Simulation summary

Compound, Space group, System, Functional, Result
Re3Pt12Cu, P4/mmm, +3% shear strain between [001] and [100], PBEsol+SOC, mean density of states in a window of roughly ±0.4 eV centred on E_F 1.095 states/eV per atom
W2IrCo, I4/mmm, -, r2SCAN, e-ph resistivity at 300 K (I ∥ ab) 7.899 μΩ-cm; phonon-limited electrical resistivity ρ_c at 300 K 8.793 μΩ-cm; EPC constant λ 0.324; electron mean free path at 300 K 11.67 nm
La2ZnNiO6, R-3, -, HSE06, computed energy band gap 2.15 eV
Mo4Mn3, P6/mmm, -, r2SCAN, real permittivity ε′ at 633 nm -2.4; dielectric loss factor ε″ at 633 nm wavelength 33